Computed values

Sr₃In₂P₄ (space group #58), Sr-on-In antisite (Sr(In)), in the growth that favours it most
functional: r2SCAN+rVV10 with HSE06 band edges
formation energy (E_F = E_g/2): 1.37 eV

MgCd₄Te₅ (space group #160), Li substitutional on Cd (Li(Cd)), site 3a at 0 0 0.4, in the growth that favours it most
functional: r2SCAN+rVV10 with HSE06 band edges
remark: further charges may be stable
formation energy (E_F = E_g/2): 0.21 eV

Ga₃AlSb₄ (space group #215), H interstitial (Hᵢ), in the growth that favours it most
functional: r2SCAN+rVV10 with HSE06 band edges
formation energy (E_F = E_g/2): 1.90 eV

Hf₂(CN₂)N₂ (space group #164), interstitial Hf (Hfᵢ), in equilibrium with the phases into which the crystal would decompose
functional: r2SCAN with HSE06 band edges
formation energy (E_F = E_g/2): 6.88 eV

Zn3GaAlSe6 (space group R3), Ni on Zn's site, in the growth that favours it most
functional: r2SCAN with HSE06 band edges
formation energy (E_F = E_g/2): 0.43 eV

ScSbSe₃ (space group #11), Mg substitutional on Sc (Mg(Sc)), in the growth that favours it most
functional: r2SCAN+rVV10 with HSE06 band edges
formation energy (E_F = E_g/2): -0.47 eV

C₉H₅N₃ (space group #14), O substitutional on N (O(N)), site 4e at 0.27 0.08 0.11, in equilibrium with the phases into which the crystal would decompose
functional: r2SCAN+rVV10 with HSE06 band edges
remark: further charges may be stable
formation energy (E_F = E_g/2): 1.66 eV

bismuth diselenide (space group #12), I substitutional on Se (I(Se)), site 4i at 0.35 0 0.39, in the growth that favours it most
functional: r2SCAN+rVV10 with HSE06 band edges
formation energy (E_F = E_g/2): 1.16 eV

gamma-dicalcium silicate, Li substitutional on Ca (Li(Ca)), site 4a at 0 0 0, in the growth that favours it most
functional: r2SCAN with HSE06 band edges
remark: further charges may be stable
formation energy (E_F = E_g/2): 0.18 eV

Cu₂SiSe₃ (space group #9), F substitutional on Se (F(Se)), site 4a at 0.38 0.42 0.12, in the growth that favours it most
functional: r2SCAN with HSE06 band edges
formation energy (E_F = E_g/2): 1.74 eV

Na₃Sn₂ClF₆ (space group #167), F monovacancy (V(F)), in the growth that favours it most
functional: r2SCAN with HSE06 band edges
formation energy (E_F = E_g/2): 0.75 eV

4H-silicon carbide, Ti substitutional on Si (Ti(Si)), site 2a at 0 0 0, in the growth that favours it most
functional: r2SCAN with HSE06 band edges
formation energy (E_F = E_g/2): 2.33 eV

kesterite copper zinc germanium sulfide (space group #82), Al substitutional on Zn (Al(Zn)), in the growth that favours it most
functional: r2SCAN with HSE06 band edges
formation energy (E_F = E_g/2): 0.53 eV

ZnAlSbTe (space group R3m), Fe on Zn's site, in the growth that favours it most
functional: r2SCAN+rVV10 with HSE06 band edges
formation energy (E_F = E_g/2): 1.02 eV

CdZn3Se4 (space group Amm2), In on Cd's site, in the growth that favours it most
functional: r2SCAN+rVV10 with HSE06 band edges
formation energy (E_F = E_g/2): -0.21 eV

Tm₄O₄(BO₃)Cl (space group #14), Zr substitutional on Tm (Zr(Tm)), site 4e at 0.07 0.62 0.41, in the growth that favours it most
functional: r2SCAN with HSE06 band edges
formation energy (E_F = E_g/2): -0.29 eV